Computed values

r2SCAN+rVV10 with HSE06 band edges predicts that zinc-blende ZnTe(110) on monoclinic Y$_{2}$SiO$_{5}$(10-1) has a valence band lineup (ZnTe measured from Y$_{2}$SiO$_{5}$) of 3.12 eV and a conduction band lineup (ZnTe measured from Y$_{2}$SiO$_{5}$) of -1.41 eV.
r2SCAN predicts that Mg$_{5}$Ag$_{4}$In (P4/mmm, No. 123) has a shortest Mg–Ag distance of 2.86 Å and a shortest Mg–In distance of 3.12 Å.